Calculated properties

Rh5Ru in Cmmm, #65 by MACE-MPA-0 (machine-learned potential) => cell volume V 169.4 Å³, number of formula units Z 2
Ra4CmIr3O12 in C2/m, #12 by r2SCAN => cell volume V (40 atoms) 618.4 Å³, volume per atom 15.46 Å³
Al5P3As2 in C2 by PBEsol => cell volume V 428.1 Å³, number of atoms in the cell 20
cobalt monoboride in Pm-3m, #221 by PBE => cell volume V 15.24 Å³, number of atoms in the cell 2, volume per atom 7.620 Å³
ordered Si0.5Ge0.5 in P21, #4 by GFN1-xTB (tight binding) => cell volume V (12 atoms) 255.0 Å³, volume per atom 21.25 Å³
Al5Mg in P-6m2, #187 by r2SCAN+rVV10 => cell volume V (Z = 1) 100.4 Å³
Al2CuRh in P4/mmm, #123 by r2SCAN => cell volume V 52.48 Å³, number of atoms in the cell 4
Nb4CuLi3O12 in P1, #1 by r2SCAN => cell volume V 214.6 Å³, number of formula units Z 1
Al3GaAs4 in P-43m, #215 by SCAN+rVV10 => cell volume V 181.4 Å³, number of formula units Z 1
SnCdAg2SeSTe2 in Cm, #8 by PET-MAD-S 1.6 (machine-learned potential) => cell volume V (Z = 2) 478.3 Å³
BaGeF4 in P4/mmm by MS1 => cell volume V (Z = 1) 100.4 Å³
RuSnSr2O6 in C2/m, #12 by optB88-vdW => cell volume V 264.7 Å³, number of formula units Z 2, volume per atom 13.23 Å³